{"formula": "BrCd2Cs2I5", "sg": "I4/mmm", "xc": "MACE-MPA-0 (machine-learned potential)", "volume of the conventional unit cell [Å³]": 859.4, "number of formula units Z": 2}
{"formula": "SrBiCoSbO6", "sg": "P-1", "xc": "r2SCAN+U", "unit-cell volume (Z = 2) [Å³]": 255.0}
{"formula": "V4Ni7Sb4", "sg": "P-42m", "xc": "r2SCAN", "unit cell volume (15 atoms) [Å³]": 216.0}
{"formula": "As2GaIn2P", "sg": "Imm2", "xc": "MACE-MPA-0 (machine-learned potential)", "volume of the unit cell [Å³]": 319.7, "number of atoms in the cell": 12, "volume per atom [Å³]": 26.64}
{"formula": "BiGeSbSe4", "sg": "I-4m2", "xc": "PBEsol", "unit cell volume (14 atoms) [Å³]": 363.8}
{"formula": "Bi3In5SnTe", "sg": "P1", "xc": "PBEsol", "volume of the unit cell [Å³]": 371.0, "number of formula units Z": 1}
{"formula": "Al3BTa5", "sg": "P63/mcm", "xc": "r2SCAN", "volume of the unit cell (18 atoms) [Å³]": 280.6, "volume per atom [Å³]": 15.59}
{"formula": "IrTa3", "sg": "Pm-3n", "xc": "r2SCAN", "unit cell volume [Å³]": 135.8, "number of atoms in the cell": 8}
{"formula": "O3W", "sg": "P3", "xc": "HSEsol", "unit-cell volume (72 atoms) [Å³]": 979.2}
{"formula": "KV3O8", "sg": "Pc", "xc": "r2SCAN+rVV10", "unit cell volume (Z = 2) [Å³]": 389.5}
{"formula": "CaO8PbPt3", "sg": "R3m", "xc": "LDA", "volume of the conventional unit cell (hexagonal axes) [Å³]": 525.2, "number of atoms in the cell": 39, "volume per atom [Å³]": 13.47}
{"formula": "AgAl2Mn", "sg": "P4/mmm", "xc": "r2SCAN", "cell volume [Å³]": 60.08, "number of formula units Z": 1}
{"formula": "Ag2CoNi2Rh", "sg": "P1", "xc": "PET-OMat-S (machine-learned potential)", "unit cell volume (Z = 1) [Å³]": 82.64, "volume per atom [Å³]": 13.77}
{"formula": "GdIn3", "sg": "Pm-3m", "xc": "r2SCAN0", "conventional cell volume (Z = 1) [Å³]": 99.04}
{"formula": "NbS2Se2W", "sg": "P-3m1", "xc": "LDA", "cell volume V (12 atoms) [Å³]": 227.8}
{"formula": "AsIn4PSb2", "sg": "Aem2", "xc": "SevenNet-0 (machine-learned potential)", "conventional cell volume [Å³]": 1025, "number of atoms in the cell": 32}